When C6H8BaO10S2 [P-1] is calculated with r2SCAN+SOC, the valence-band spin-splitting energy is 0.00 meV, the valence-band spin-splitting coefficient α is 0.00 eV Å, the CB spin splitting is 0.00 meV and the SOC-induced spin-splitting parameter α (conduction band) is 0.00 eV Å. When Bi4V2O11 [Cm] is calculated with r2SCAN+SOC, the valence-band spin-splitting energy is 12 meV, the valence-band spin-splitting coefficient α is 0.18 eV Å, the CB spin splitting is 120 meV and the SOC-induced spin-splitting parameter α (conduction band) is 0.64 eV Å. We ran r2SCAN+SOC on C17H20ClN [P2_1] and found that its valence-band spin-splitting energy is 0.00 meV and its CB spin splitting is 0.00 meV. When LaAgTe2 [P21/c] is calculated with r2SCAN+SOC, the valence-band spin-splitting energy is 0.00 meV, the valence-band spin-splitting coefficient α is 0.00 eV Å, the CB spin splitting is 0.00 meV and the SOC-induced spin-splitting parameter α (conduction band) is 0.00 eV Å. When C10H12ClN3O3S [Cc] is calculated with r2SCAN+SOC, the valence-band spin-splitting energy is 0.00 meV and the CB spin splitting is 0.00 meV. We ran r2SCAN+SOC on Rb3K3MgBr8 [R-3m] and found that its valence-band spin-splitting energy is 0.00 meV, its valence-band spin-splitting coefficient α is 0.00 eV Å, its CB spin splitting is 0.00 meV and its SOC-induced spin-splitting parameter α (conduction band) is 0.00 eV Å. We ran r2SCAN+SOC on Ca2NF [R-3m] and found that its valence-band spin-splitting energy is 0.00 meV, its valence-band spin-splitting coefficient α is 0.00 eV Å, its CB spin splitting is 0.00 meV and its SOC-induced spin-splitting parameter α (conduction band) is 0.00 eV Å. When C12H18BaN8O10 [C2] is calculated with r2SCAN+SOC, the valence-band spin-splitting energy is 0.00 meV and the CB spin splitting is 0.00 meV. We ran r2SCAN+SOC on CaSn2S4 [Ama2] and found that its valence-band spin-splitting energy is 3 meV, its valence-band spin-splitting coefficient α is 0.12 eV Å, its CB spin splitting is 0.00 meV and its SOC-induced spin-splitting parameter α (conduction band) is 0.06 eV Å. We ran r2SCAN+SOC on KNbOBr4 [C2] and found that its valence-band spin-splitting energy is 41 meV, its CB spin splitting is 14 meV and its SOC-induced spin-splitting parameter α (conduction band) is 0.06 eV Å. When YAgSnSe3 [Cmcm] is calculated with r2SCAN+SOC, the valence-band spin-splitting energy is 0.00 meV, the valence-band spin-splitting coefficient α is 0.00 eV Å, the CB spin splitting is 0.00 meV and the SOC-induced spin-splitting parameter α (conduction band) is 0.00 eV Å. We ran r2SCAN+SOC on Na3Ca2TaO6 [Fddd] and found that its valence-band spin-splitting energy is 0.00 meV, its valence-band spin-splitting coefficient α is 0.00 eV Å, its CB spin splitting is 0.00 meV and its SOC-induced spin-splitting parameter α (conduction band) is 0.00 eV Å. We ran r2SCAN+SOC on Na5OsO4N [Cmcm] and found that its valence-band spin-splitting energy is 0.00 meV, its valence-band spin-splitting coefficient α is 0.00 eV Å, its CB spin splitting is 0.00 meV and its SOC-induced spin-splitting parameter α (conduction band) is 0.00 eV Å. When Cd3(PO4)2 [P2_1/c] is calculated with r2SCAN+SOC, the valence-band spin-splitting energy is 0.00 meV, the valence-band spin-splitting coefficient α is 0.00 eV Å, the CB spin splitting is 0.00 meV and the SOC-induced spin-splitting parameter α (conduction band) is 0.00 eV Å. When RbLaCdTe3 [Cmcm] is calculated with r2SCAN+SOC, the valence-band spin-splitting energy is 0.00 meV, the valence-band spin-splitting coefficient α is 0.00 eV Å, the CB spin splitting is 0.00 meV and the SOC-induced spin-splitting parameter α (conduction band) is 0.00 eV Å. We ran r2SCAN+SOC on CeZnF6 [R-3] and found that its valence-band spin-splitting energy is 0.00 meV, its valence-band spin-splitting coefficient α is 0.00 eV Å, its CB spin splitting is 0.00 meV and its SOC-induced spin-splitting parameter α (conduction band) is 0.00 eV Å.